DFT results

Formula, Space group, Case, Functional, Result
Al₂Ba₃S₆, "C2/c, monoclinic", -, r2SCAN+rVV10, vibrational free energy (50 K) 37 meV/atom; vibrational free energy (100 K) 33 meV/atom; vibrational free energy (200 K) 14 meV/atom; vibrational free energy (298 K) -15 meV/atom; vibrational free energy (600 K) -144 meV/atom; vibrational free energy (1000 K) -375 meV/atom
PbScO2F, P21/m, -, PBEsol, calculated band gap 2.83 eV
BiCuTiO4, Pca21, -, r2SCAN+rVV10, density 6.81 g/cm³; energy above competing phases 84 meV/atom; cohesive energy 5.28 eV/atom
Al₂S₅Zn₂, "P2₁, monoclinic", at T = 300 K, r²SCAN, cubic forces at classical thermal displacements percent of harmonic 18; four phonon percent of heat carrying phonons scattering 7; tunnelling percent of conductivity 1
Rb2MnP2S6, P21/c, -, r2SCAN+rVV10, shear modulus 11.2 GPa; Young's modulus 28.6 GPa; Poisson ratio 0.28; density 2.87 g/cm³; hydrostatic bulk modulus 20.8 GPa; universal anisotropy index 1.9
NiPd₅Pt₂, "I4/mmm, tetragonal", -, r²SCAN, states at the Fermi level 1.06 per eV per atom
RbTl2NpF8, I-4m2, -, r²SCAN, volume 18.9 Å³ per atom
Y3CuO6, P-1, -, r²SCAN, electron Frohlich coupling 3.38; electron polaron binding 203 meV; electron polaron mass 5.4 m_e; mean longitudinal polar phonon 57 meV
Cs2BiOF5, I4mm, -, G0W0+BSE, binding energy of the lowest direct exciton 3.343 eV
C₁₈H₂₀O₂, "P-1, triclinic", -, r2SCAN + SOC, r2SCAN gap with the coupling 3.79 eV
IrPdSb, "P4/nmm, tetragonal", -, r²SCAN, energy of formation -0.24 eV per atom
Mn₂Sm, "Cmcm, orthorhombic", -, r²SCAN, bulk modulus 51 GPa
AsCNbV, "P6₃mc, hexagonal", -, r²SCAN, resistivity times mean free path along worst axis 14.1 ×10⁻¹⁶ Ω m²
LiO₇P₂V, "P2₁, monoclinic", -, HSE06, calculated band gap 3.32 eV
Pd, "Fm-3m, cubic", uniaxial [110] strain of +3.6%, vdW-DF3-opt1, density of states within about 0.2 eV of the Fermi level 2.178 states/eV per atom; mean Fermi velocity 2.959 10⁵ m/s
Hf4ON, P21/c, -, r2SCAN+rVV10, net moment 0.00 μB per atom